Pd₂Al [Pnma, no. 62] by AM05 => volume of the unit cell 169.1 Å³, number of formula units Z 4
carborundum [Imm2, no. 44] by PET-MAD-S 1.6 (machine-learned potential) => unit cell volume 212.2 Å³, number of atoms in the cell 20, volume per atom 10.61 Å³
IrPt [R3̄m, no. 166] by DFT (PBEsol) => cell volume (hexagonal axes) 174.6 Å³, number of atoms in the cell 12
Ti2SnO6 [I41/amd] by r2SCAN+U => volume of the conventional unit cell 440.6 Å³, number of atoms in the cell 36
Hg₃ZnTe₄ [Amm2, no. 38] by DFT (r2SCAN) => cell volume 537.2 Å³, number of formula units Z 2
MgCuO₂ [Cmme, no. 67] by SevenNet-0 (machine-learned potential) => cell volume V (16 atoms) 156.1 Å³, volume per atom 9.756 Å³
Sc₂TiO₅ [Cmc2₁, no. 36] by hybrid DFT (HSE06) => conventional cell volume (32 atoms) 397.1 Å³, volume per atom 12.41 Å³
La3AgN3 [P4/mmm] by DFT (PBEsol) => volume of the conventional unit cell 126.2 Å³, number of atoms in the cell 7, volume per atom 18.02 Å³
fcc elemental tantalum by DFT (r2SCAN) => volume of the unit cell (4 atoms) 74.73 Å³
Ag2In2SF6 [Fd-3m] by DFT (r2SCAN) => volume of the conventional unit cell (88 atoms) 1423 Å³, volume per atom 16.17 Å³
RuSi2 [Fm-3m] by OFR2 => unit cell volume (12 atoms) 179.0 Å³
Rb2PdH6 [Fm-3m] by SOGGA => unit cell volume 597.5 Å³, number of formula units Z 4
NbFePt₂ [P4/mmm, no. 123] by PET-OMat-S (machine-learned potential) => cell volume 59.37 Å³, number of atoms in the cell 4
Nb₂VAu [Ama2, no. 40] by DFT (PBE) => cell volume (Z = 4) 270.4 Å³
Rb₂ZrCl₄Br₂ [I4/mmm, no. 139] by PET-MAD-S 1.6+D3(BJ) (machine-learned potential) => unit cell volume 542.8 Å³, number of atoms in the cell 18, volume per atom 30.15 Å³
AlGaSb₂O₈ [P2, no. 3] by r2SCAN+rVV10 => volume of the conventional unit cell (12 atoms) 122.5 Å³
Cs₈PbSn₇I₈O₄₈ [P312, no. 149] by r2SCANh => conventional cell volume (72 atoms) 1324 Å³, volume per atom 18.39 Å³
Cs₂RbMg₃H₉ [R3̄m, no. 166] by DFT (r2SCAN) => cell volume (hexagonal axes, Z = 3) 725.4 Å³, volume per atom 16.12 Å³
LaRuP₂ [P2₁/m, no. 11] by DFT (r2SCAN) => unit cell volume 160.9 Å³, number of atoms in the cell 8, volume per atom 20.11 Å³
Pb2Sb2Te3S2 [Cm] by DFT (r2SCAN) => unit cell volume 610.0 Å³, number of atoms in the cell 18
spinel MgV₂O₄ by SCAN => unit cell volume (56 atoms) 591.4 Å³
YSc₂InN₄ [I4/mmm, no. 139] by DFT (PBEsol) => unit cell volume 197.4 Å³, number of atoms in the cell 16
NbW₂PdSi₅ [Cm, no. 8] by PET-OMat-S (machine-learned potential) => cell volume V (Z = 2) 260.8 Å³
CdCr₈Ge₃S₁₆ [P4̄m2, no. 115] by DFT (r2SCAN) => unit cell volume 546.0 Å³, number of formula units Z 1
Zr₃SSeTe₄ [P3m1, no. 156] by rev-vdW-DF2 => unit-cell volume 257.6 Å³, number of formula units Z 1, volume per atom 28.62 Å³
lonsdaleite elemental silicon by r2SCAN+rVV10 => unit-cell volume (4 atoms) 80.27 Å³
BST 50/50 [P4mm, no. 99] by DFT (PBEsol) => unit cell volume 122.3 Å³, number of atoms in the cell 10
Pb₂Bi₇Se [R3m, no. 160] by r2SCAN+rVV10 => cell volume (hexagonal axes, Z = 3) 1024 Å³, volume per atom 34.15 Å³
In₇Si₂ [P2₁/c, no. 14] by DFT (r2SCAN) => unit cell volume (72 atoms) 1858 Å³
Y₂SbH₃ [C2/m, no. 12] by DFT (r2SCAN) => unit-cell volume 373.7 Å³, number of atoms in the cell 24
Zn3PtSn8 [Pm-3m] by hybrid DFT (HSE06) => unit-cell volume (12 atoms) 294.3 Å³
SiAsH [P3m1, no. 156] by r2SCAN+rVV10 => volume of the conventional unit cell 57.83 Å³, number of formula units Z 1